Task: estimate the LDA result for tetragonal F4In2Sn in No. 139 (remark: doubtful: the gap is so narrow that the bands may be inverted).
Answer: direction-averaged hole mass mh (harmonic mean) 1.105 m₀

Q: What does r²SCAN give for rhombohedral Ba2O6SbTl in No. 148?
A: The direction-averaged hole mass mh (harmonic mean) is 1.881 m₀.

Task: estimate the r²SCAN+D3(BJ)-ATM result for YAlO3 in Pmc21 (remark: doubtful).
Answer: direction-averaged hole mass mh (harmonic mean) 1.517 m₀

Q: What does SOGGA give for trigonal S2Sc2Te in No. 164?
A: The direction-averaged hole mass mh (harmonic mean) is 0.286 m₀.